DFT results

Within HSE06, a Be substitutional on Ga in 3C-GaP (remark: shallow levels aren't counted) is found to have a stable charge state for all Fermi levels in the gap of -1 e.